DFT results

We ran optB86b-vdW on tantalum disulfide (TaS2) (R-3m) and found that its conventional cell volume (hexagonal axes) is 176.4 Å³ and its number of atoms in the cell is 9.